Computed values

IrCoRhAl4 in Amm2 by PBEsol -> volume of the conventional unit cell 196.6 Å³, number of formula units Z 2
MgAs2Te2Se2 in R-3m, rhombohedral by vdW-DF-cx -> unit cell volume (hexagonal axes, Z = 6) 1030 Å³, volume per atom 24.53 Å³
ScBP2 in Amm2 by CHGNet 0.3.0 (machine-learned potential) -> cell volume 488.7 Å³, number of atoms in the cell 32, volume per atom 15.27 Å³
MgZn2CdS2Se2 in Pm, monoclinic by PBEsol -> volume of the conventional unit cell 183.5 Å³, number of formula units Z 1
Fe2CoB2 in Cmmm, orthorhombic by r2SCAN -> conventional cell volume (10 atoms) 88.80 Å³
Mg5ZnO6 in C2/m, monoclinic by HSE06 -> unit cell volume 224.4 Å³, number of atoms in the cell 24
WMoC in P3m1 by revPBE -> cell volume 38.25 Å³, number of formula units Z 1, volume per atom 12.75 Å³
Zr2Fe3Ni in P63/mmc, hexagonal by r2SCAN -> unit cell volume 174.7 Å³, number of formula units Z 2
BaSrGa2F10 in C2, monoclinic by r2SCAN -> volume of the unit cell 461.8 Å³, number of formula units Z 2, volume per atom 16.49 Å³
HfGeNbN4 in C2221, orthorhombic by r2SCAN -> unit-cell volume 658.6 Å³, number of formula units Z 8
WPt4 in I4/m by optB86b-vdW -> conventional cell volume 152.9 Å³, number of formula units Z 2, volume per atom 15.29 Å³
CsI2 in C2/m by HSE06 -> unit cell volume (12 atoms) 712.5 Å³, volume per atom 59.38 Å³
Zr2CuSb3 in P-4m2 by r²SCAN+rVV10 -> volume of the conventional unit cell 131.5 Å³, number of atoms in the cell 6
TiFePt2 in I4/mmm, tetragonal by EAM (force field) -> unit cell volume 114.9 Å³, number of formula units Z 2, volume per atom 14.36 Å³
SrYAgSe3 in Cmcm by r²SCAN-L -> volume of the conventional unit cell 617.5 Å³, number of atoms in the cell 24, volume per atom 25.73 Å³
In2Al2P3As in P3m1, trigonal by GFN1-xTB (tight binding) -> cell volume V 190.2 Å³, number of atoms in the cell 8
ZnBeSe2 in I-42d, tetragonal by r2SCAN -> volume of the unit cell 316.2 Å³, number of formula units Z 4
ZrCuAl5 in P4/mmm by r2SCAN -> unit-cell volume (7 atoms) 116.0 Å³
Cu2Rh2Al7 in C2/m, monoclinic by PET-OMat-S (machine-learned potential) -> unit cell volume (Z = 2) 319.0 Å³
Cu3AsO2Se2 in C2, monoclinic by r²SCAN+D3(BJ)-ATM -> cell volume V (16 atoms) 252.5 Å³
BeZnSeTe in Pmm2, orthorhombic by PBEsol -> volume of the unit cell (Z = 1) 88.61 Å³
Ca2C in Fm-3m, cubic by r2SCAN -> unit cell volume (12 atoms) 246.7 Å³
BaFe2O3 in Immm by r²SCAN+U -> unit cell volume 163.3 Å³, number of atoms in the cell 12
nickeline (nickel monoarsenide) in P63/mmc, hexagonal by MS2 -> cell volume V 54.93 Å³, number of atoms in the cell 4
Cs12Cd13Te22 in P2 by r²SCAN+rVV10 -> volume of the conventional unit cell 1866 Å³, number of formula units Z 1
RbNaH2O2 in Pm by r²SCAN+D3(BJ) -> unit cell volume 93.12 Å³, number of formula units Z 1
AuGaSn in F-43m, cubic by PET-OMAD-S (machine-learned potential) -> volume of the unit cell (12 atoms) 261.8 Å³
Be2Sn2BiSb3 in C2, monoclinic by PBEsol -> cell volume 451.1 Å³, number of atoms in the cell 16
cubic argentous oxide by PBE -> cell volume 110.9 Å³, number of formula units Z 2
W2SSe3 in P3m1, trigonal by rVV10 -> volume of the unit cell (6 atoms) 122.8 Å³
perovskite-type Sc3InB by r2SCAN -> unit cell volume (5 atoms) 102.6 Å³
Lu8Y7SbO24 in P-3m1, trigonal by r²SCAN0 -> conventional cell volume 582.8 Å³, number of formula units Z 1